Computed values

Crystal, Case, Functional, Remark, Spread (1σ) across sites of the vertical defect level above E_v for charge +1 to 0 [eV], Spread (1σ) across sites of the vertical defect level above E_v for charge 0 to +1 [eV], Spread (1σ) across sites of the vertical defect level above E_v for charge -1 to 0 [eV]
amorphous ZrO₂, Nb dopant on a Zr site (Nb_Zr), hybrid DFT (HSE06), this method missed its lab check; a learned potential made the glass, 0.22, 0.12, 0.27